Computed values

Within r2SCAN, YRuIn5 in P4/mmm is found to have a colour CIELAB (L*) of 78, a colour CIELAB (a*) of 0.00, a colour CIELAB (b*) of -4 and a colour CIELAB (C*) of 4. In4Se3(010) covered by VN(100) was studied in r2SCAN+rVV10 (remark: this method failed a lab check: work of separation), where its work of separation equals 0.45 J/m². Within optPBE-vdW, TiAl5TaMn2 in Cm (remark: doubtful: it includes the strain energy of another functional's geometry) is found to have a formation energy of -0.2 eV/atom. Within r2SCAN+U, the (31-2) surface of Mg4NiO5 in C2/m (outermost layer Mg4NiO5, subsurface Mg4NiO5) is found to have a moment within spheres of topmost atoms (Ni) of 1.67 μB. Holes in C4H5LiO6 in P21 was studied in r2SCAN + SOC (remark: The holes are so heavy that they may hop rather than move in bands, which the calculation assumes), where its Seebeck coefficient at 900 K (doping 1e+18 per cm³) equals 838 μV/K, its Seebeck coefficient at 900 K (doping 1e+19 per cm³) equals 640 μV/K, its Seebeck coefficient at 900 K (doping 1e+20 per cm³) equals 441 μV/K and its Seebeck coefficient at 900 K (doping 1e+21 per cm³) equals 239 μV/K. InGe in Fd-3m was studied in HSE06 (remark: doubtful: it includes the strain energy of another functional's geometry), where its formation energy equals 0.3 eV/atom. LaCuSe2 in P2/m was studied in r2SCAN+rVV10 shifted to the HSE06 gap, where its refractive index at long wavelengths equals 2.80, its electronic permittivity equals 7.85, its refractive index at 589 nm equals 3.33, its birefringence at long wavelengths equals 0.063, its birefringence at 589 nm equals 0.323 and its onset of direct absorption at 1 per μm equals 2.07 eV. In2NP in R3m was studied in PBEsol, where its volume equals 20 Å³/atom. NiSnSbO6 in C2/c was studied in r2SCAN+U, where its rms displacement at 298 K (Sb, a) equals 0.058 Å, its rms displacement at 298 K (Sb, b) equals 0.057 Å, its rms displacement at 298 K (Sb, c) equals 0.069 Å, its rms displacement at 298 K (O, a) equals 0.079 Å, its rms displacement at 298 K (O, b) equals 0.075 Å and its rms displacement at 298 K (O, c) equals 0.083 Å. Within r2SCAN+rVV10, La6CP2Se3 in C2/m is found to have a plasma frequency of 3.29 eV, a rms Fermi velocity of 5.68 ×10⁵ m/s, a resistivity times mean free path of 26.9 ×10⁻¹⁶ Ω m², a lowest plasma frequency of 3.06 eV, a highest plasma frequency of 3.43 eV and a resistivity times mean free path along best axis of 24.1 ×10⁻¹⁶ Ω m². Within r2SCAN, Ca2RhCu3 in R-3m is found to have an absorption of a small sphere in water (400 to 700 nm) of 20 μm²/μm³ and an absorption of a small sphere in water (700 to 1350 nm) of 5.1 μm²/μm³. Within AMSET without the carriers' screening of phonons (r2SCAN's bands fitted to HSE06's, with spin-orbit coupling), RbTlIn2Se4 in I422 (temperature: 600, bands: hse06, carriers: electrons, doping: 19) is found to have a Seebeck coefficient with 10¹⁹ electrons per cm³ at 600 K by AMSET of -395 μV/K, a peak power factor with electrons at 600 K by AMSET of 8.3 μW/(cm K²), a peak power factor with electrons at 600 K by AMSET along the best axis of 12.5 μW/(cm K²), a ratio of the best axis's peak power factor with electrons at 600 K by AMSET to the worst axis's at that doping of 2.0 and a peak figure of merit with electrons at 600 K for an assumed lattice of 0.36. TaGe9 in P2_1/c was studied in r2SCAN, where its formation energy equals 0.0 eV/atom. Within r2SCAN, LaScTeO6 in P-31c is found to have a bulk over shear modulus of 2.40, a longitudinal sound speed of 6.25 km/s, a transverse sound speed of 3.24 km/s, a mean sound speed of 3.62 km/s, a Debye temperature of 447 K and a minimum lattice thermal conductivity of 1.2 W/(m K). CuInHfTe3 in Pnma was studied in r2SCAN+rVV10, where its electrons per atom (filled shells, Cu 3d) equals 9.8, its band centre from the valence band top (filled shells, Cu 3d) equals -3.06 eV, its electrons per atom (filled shells, In 5s) equals 1.8, its band centre from the valence band top (filled shells, In 5s) equals -4.09 eV, its electrons per atom (filled shells, In 5p) equals 1.2 and its electrons per atom (filled shells, Hf 5d) equals 2.9. EuPdTeO6 in P312 was studied in r2SCAN, where its states at the Fermi level equals 0.44 per eV per atom. Sr2ErRuO6 in P2_1/c was studied in r2SCAN and HSE06, where its electronic permittivity equals 4.81, its ionic permittivity equals 16.9, its refractive index equals 2.19, its birefringence equals 0.017, its reflectance below the gap equals 0.140 and its electronic polarisability equals 18.0 Å³ per formula unit. RaSr2Sb2 in P-3m1 was studied in HSE06, where its calculated least direct gap equals 2.05 eV, its calculated band gap with spin-orbit coupling equals 1.76 eV and its calculated least direct gap with spin-orbit coupling equals 1.99 eV. NdSb(100) covered by TiC(100) was studied in r2SCAN+rVV10, where its work of separation equals 1.08 J/m², its shortest distance across equals 2.25 Å and its contact potential equals 0.547 eV. Within r2SCAN, Nb2Fe3Ir in P63/mmc is found to have a colour CIELAB (L*) of 81, a colour CIELAB (a*) of 0.00, a colour CIELAB (b*) of 4 and a colour CIELAB (C*) of 4. ScAs(100) covered by hexagonal NbN(10-10) was studied in r2SCAN+rVV10, where its work of separation equals 0.926 J/m², its shortest distance across equals 1.93 Å and its contact potential equals 1.34 eV. Within r2SCAN, NaRhF6 in C2/m is found to have an electron mass (at 4° from a) of 5.9 m_e, an electron mass (along b) of 10 m_e and an electron mass (at 4° from the normal to the ab plane) of 30 m_e. Within r2SCAN, CrRu4Ga3 in I4/mmm is found to have a field gradient Vzz (Cr) of -0.75 ×10²¹ V/m², a field gradient's asymmetry (Cr) of 0.00, a quadrupole coupling size (Cr) of 2.71 MHz, a highest NQR line (Cr) of 1.35 MHz, a field gradient Vzz (Ru) of -0.88 ×10²¹ V/m² and a field gradient's asymmetry (Ru) of 0.01. Fm-3m Cu(110) on P63mc AlN(11-20) was studied in r2SCAN+rVV10 with HSE06 band edges (remark: this method failed a lab check: a barrier's change between two metals on one substrate), where its electron barrier equals 3.01 eV and its hole barrier equals 2.63 eV. Within r2SCAN, AgZn2MnSe4 in I-42m (at a temperature of 300 K) (remark: metallic, and in good metals electrons carry most of the heat; the lattice part leaves out scattering by electrons, so may be too high) is found to have a lattice thermal conductivity within one 100 nm grain (a) of 1.7 W/(m K), a lattice thermal conductivity within one 100 nm grain (b) of 1.7 W/(m K) and a lattice thermal conductivity within one 100 nm grain (c) of 1.4 W/(m K). Within r2SCAN with HSE06 band edges, As_{Ge} in Ge(SeO3)2 in Pa-3 is found to have a zero phonon line (hole capture at charge -1) of 3.49 eV, a relaxation energy (hole capture at charge -1) of 1.03 eV, a mean phonon energy (hole capture at charge -1) of 74 meV, a lower bound on the Huang Rhys factor (hole capture at charge -1) of 14.0, a classical barrier to nonradiative capture (hole capture at charge -1) of 1.46 eV and an emission peak if radiative (hole capture at charge -1) of 2.46 eV. Within r2SCAN, Y3Rh2PdIn3 in P-62m is found to have a bulk modulus of 103 GPa. La2ZnRuO6 in P21/m was studied in r2SCAN, where its mean Bader charge (La) equals 2.16 e, its mean Bader charge (Zn) equals 1.34 e, its mean Bader charge (Ru) equals 1.80 e and its mean Bader charge (O) equals -1.24 e. The (001) surface of Pr(HF)(BF4)2F in P21/m (ending in half a plane of F over F, from the bulk band edges) was studied in r2SCAN (remark: 4f levels left out), where its surface ionization energy equals 11.3 eV. Within r2SCAN, Sr2CuAu4Al3 in P-4m2 is found to have a width of hyperbolic range of 0.00 eV and a mean interband ε2 from 800 to 2500 nm of 42. BaLaSn2O6 in P4/mmm was studied in PET-OMat-S (machine-learned potential), where its lowest optical phonon at the zone centre (negative if imaginary) equals -107.4 cm⁻¹. Within PBEsol, LaCu2Ga3 in P6/mmm (remark: without LO-TO splitting) is found to have a highest zone-center phonon frequency of 249 cm-1.